* monoclinic BaCaLaN2 (barium calcium lanthanum nitride) in P2/m: r²SCAN+D3(BJ) average distance from Ca to its 3 nearest neighbors 2.446 Å, average distance from Ba to its 3 nearest neighbors 2.712 Å